First-principles data

Crystal; Space group; Theory; Remark; Result
triclinic C7H10Se5; P1; rVV10; -; "unit cell volume (Z = 1) 286.2 Å³; volume per atom 13.01 Å³"
rhombohedral Y2SbTe; R3m; PET-MAD-S 1.6 (machine-learned potential); -; conventional cell volume (hexagonal axes, Z = 3) 361.6 Å³
triclinic Bi2SiTe5; P-1; r²SCAN+rVV10; -; unit-cell volume (Z = 4) 1117 Å³
rhombohedral NiPtO3; R-3; SevenNet-l3i5 (machine-learned potential); not the ground state; "unit cell volume (hexagonal axes) 330.1 Å³; number of atoms in the cell 30; volume per atom 11.00 Å³"
monoclinic In2AlBP4; Cm; PET-MAD-S 1.6+D3(BJ) (machine-learned potential); -; unit cell volume (16 atoms) 324.4 Å³
orthorhombic Ti2Rh3Ir3; Pmmm; DFT (r2SCAN); -; "volume of the unit cell 112.9 Å³; number of formula units Z 1"
Ga4Al2AsSb5; C2; DFT (r2SCAN); -; "cell volume V (Z = 2) 670.6 Å³; volume per atom 27.94 Å³"
Y3Zn4Si4; Immm; DFT (r2SCAN); -; "conventional cell volume 396.2 Å³; number of formula units Z 2"
tetragonal LaRh2Zn2B; P4/mmm; hybrid DFT (HSE06); -; "volume of the conventional unit cell 98.48 Å³; number of formula units Z 1"
Mo2C; R-3m; r²SCAN+SOC; -; "conventional cell volume (hexagonal axes) 111.3 Å³; number of atoms in the cell 9"
LiTiNO; Pmmn; DFT (r2SCAN); -; conventional cell volume (8 atoms) 72.70 Å³
monoclinic PdSc2O4; P2/c; DFT (r2SCAN); -; volume of the conventional unit cell (14 atoms) 175.4 Å³